Computed values

r2SCAN run on BaPd4BiP2 (P4/mmm) finished: spectral extent of optical hyperbolicity = 0.00 eV, mean imaginary dielectric constant ε₂ due to interband transitions at wavelengths of 800 to 2500 nm = 23
r2SCAN run on Y4RhSn (C2/c) finished: V_zz(Rh) = 7.97 ×10²¹ V/m², asymmetry parameter of the electric field gradient at Rh = 0.40, V_zz(Sn) = 14.0 ×10²¹ V/m², asymmetry parameter of the electric field gradient at Sn = 0.12